Simulation summary

## trigonal Bi2 O2 S1 (space group #164)
r²SCAN results
C11: 152 GPa
C12: 77.7 GPa
C13: 82.0 GPa
C33: 164 GPa
C44: 57.7 GPa
C14: -8.2 GPa

## monoclinic At1 Br2 In1 (space group #12)
r²SCAN results
r2SCAN Eg w/o SOC: 1.96 eV

## trigonal Hg5 Mg1 Se2 Te4 (space group #156)
MACE-MPA-0 (machine-learned potential) results
min. optical phonon freq. at Γ (imag. as negative): 15.48 cm^-1

## orthorhombic Cu5 Ir5 La2 (space group #47)
r²SCAN results
5d-projected electron count per La site in the occupied bands: 2.2
mean energy of the filled lanthanum 5d states measured from the Fermi level: -3.16 eV
4f-projected electron count per La site in the occupied bands: 0.2
mean energy of the filled lanthanum 4f states measured from the Fermi level: -1.99 eV
5d-projected electron count per Ir site in the occupied bands: 8.1
mean energy of the filled iridium 5d states measured from the Fermi level: -2.81 eV

## monoclinic Cu3 O4 Ti1 (space group #10)
r²SCAN+U shifted to the HSE06 gap results
principal refractive index at 589 nm (axis inclined 52° to c): 2.69
refractive index for 589 nm light polarised at an angle of 40° to the b-axis: 3.07
RI at 589 nm (vibration direction 50° from a): 3.14

## monoclinic Pd1 S1 Te1 (space group #12)
HSE06 results
computed bandgap: 0.0 eV

## rhombohedral Ag7 F12 Pd1 (space group #148)
r²SCAN results
Bader partial charge averaged over Ag sites: 0.88 e
Bader partial charge averaged over Pd sites: 1.75 e
Bader partial charge averaged over F sites: -0.66 e

## (110)-oriented orthorhombic Cd1 F2 O1 Rb2 surface (space group #71)
r²SCAN results
surface energy: 0.3 J/m²

## thenardite-type Cd2SiO4, at T = 300 K
r²SCAN results
single-grain lattice thermal conductivity κl (a axis, 100 nm grain): 2.4 W m⁻¹ K⁻¹
κL ∥ b (within one 100 nm grain): 2.4 W m⁻¹ K⁻¹
phonon thermal conductivity in the c direction inside one 100 nm grain: 3.1 W m⁻¹ K⁻¹

## monoclinic Au1 O4 S1 (space group #15)
r²SCAN results
m*_DOS (electrons): 16 m₀
effective density of states at the conduction band edge at room temperature: 1.6e+21 per cm³
CB1–CB2 separation within the CBM spin channel: 1.99 eV
hole mass: 9.5 m₀
hole DOS mass mdh: 11 m₀
effective density of states for holes at room temperature: 9.6e+20 per cm³

## BaScCr2O8 (space group P-3m1)
r²SCAN+U results
imaginary part of the dielectric constant due to interband transitions at 3 eV: 1.8
imaginary part of the dielectric constant due to interband transitions at 5 eV: 4.3

## cubic Li1 Os1 Pb1 Ta1 (space group #216)
r²SCAN results
electron band mass: 0.49 m₀

## triclinic Br8 F1 Tc2 (space group #2)
r²SCAN+rVV10 results
4d-projected electron count per Tc site in the occupied bands: 5.2
mean energy of the filled technetium 4d states measured from the Fermi level: -3.16 eV
4p-projected electron count per Br site in the occupied bands: 5.2
mean energy of the filled bromine 4p states measured from the Fermi level: -2.29 eV
2p-projected electron count per F site in the occupied bands: 5.6
mean energy of the filled fluorine 2p states measured from the Fermi level: -5.67 eV

## monoclinic F10 Mo1 Te1 (space group #4)
r²SCAN+rVV10 results
shear elastic modulus: 7 GPa
Young's modulus: 17 GPa

## tetragonal Mn1 O6 Ru1 Sr2 (space group #87)
HSE06 results
computed minimum direct band gap: 0.91 eV

## LaZrN2 (space group P4/mmm)
PET-OMat-S (machine-learned potential) results
C44: 98.33 GPa
polycrystalline Poisson's ratio ν (Hill average): 0.254
aggregate compressional wave velocity VP: 6.519 km s⁻¹
shear sound speed (polycrystalline): 3.742 km s⁻¹
elastic Debye temperature θD: 499.0 K

## (10-10)-oriented hexagonal Au1 Bi2 Mg6 surface (space group #189), film thickness 19.8 Å
SCAN+rVV10 results
workfunction: 3.9 eV

## orthorhombic ordered In0.5Al0.5P0.5Sb0.5 (space group #25), under 2 GPa
PBEsol+D3(BJ)+SOC results
computed smallest valence-to-conduction band gap at the same k-point: 0.232 eV

## tetragonal Al2 Rh4 Sc1 Zn1 (space group #123)
r²SCAN results
atomic volume: 14 Å³/atom

## cubic ordered In0.875Al0.125P (space group #216), O substituting for P (OP), Wyckoff position 16e at (0.88, 0.88, 0.88)
r²SCAN+rVV10 with HSE06 band edges results
(0/+) CTL above the VBM: 1.19 eV
(0/+) CTL below the CBM: 0.51 eV
(−/0) CTL above the VBM: 1.51 eV
(−/0) CTL below the CBM: 0.18 eV

## orthorhombic Mg1 S3 Zn2 (space group #36)
HSE06 results
ε∞: 4.59
index of refraction: 2.14
birefringence magnitude: 0.023
sub-bandgap reflectance: 0.132
electronic polarisability: 16.1 Å³ per formula unit

## amorphous Ge0.07As0.15Se0.78
r²SCAN+rVV10 results
remark: a learned potential made the glass; its conductivities tend to be high
minimum thermal conductivity at room temperature (Cahill-Pohl model): 0.24 W m⁻¹ K⁻¹
high-temperature limit of the Cahill-Pohl minimum thermal conductivity: 0.25 W m⁻¹ K⁻¹
speed of sound (longitudinal): 2.07 km s⁻¹
shear wave speed: 1.13 km s⁻¹

## amorphous Hf0.56Sc0.25Si0.11Al0.08O1.84
r²SCAN with HSE06's shift results
remark: a learned potential made the glass
computed Eg (Tauc): 5.569 eV
RI at 633 nm: 1.998

## monoclinic Cs2 Se3 Sn1 (space group #12)
r²SCAN+rVV10 results
ΔE_hull: 0.0 meV/atom
cohesive energy Ec: 3.30 eV/atom
density: 4.38 g/cm³
ΔEf with SOC: -1.110 eV/atom